C₃Sb₅As in C2/m / r2SCAN+rVV10 / net magnetic moment: 0.00 μB/formula unit
InHgCuTe₃ in C222₁ / HSE06+D3 / total magnetic moment: 0.00 μB/formula unit
NbMoTiVO8 in Cm / DFT (r2SCAN) (remark: another spin order may be lower) / magnetic moment: 3.16 μB/formula unit
Fe₃Ge in Fm3̄m / DFT-PBEsol / total magnetic moment: 5.24 μB/formula unit
Mg2Co3Zn in R-3m / DFT (r2SCAN) / total spin moment per formula unit: 4.18 μB
TiMnAsSb in P3m1 / DFT-PBE (remark: another spin order may be lower) / magnetic moment: 3.35 μB/formula unit
Ga₃Sr₄Ge in Pmm2 / DFT (r2SCAN) / total magnetic moment per formula unit: 0.00 μB
Fe₆BGe₂ in P6̄2m / DFT-PBEsol / total magnetic moment per formula unit: 12.49 μB
TiHf₃B₂C₃ in P3m1 / DFT (r2SCAN) / net magnetic moment: 0.00 μB per formula unit
AuCuCs₂I₆ in I4/mmm / DFT (r2SCAN) / net moment: 0.00 μB/formula unit
Al₂AgCr in P3̄m1 / DFT (r2SCAN) (remark: the magnetic order is undecided) / net magnetic moment: 0.00 μB per formula unit
WFePt2 in I4/mmm / DFT (r2SCAN) / total magnetic moment per formula unit: 2.22 μB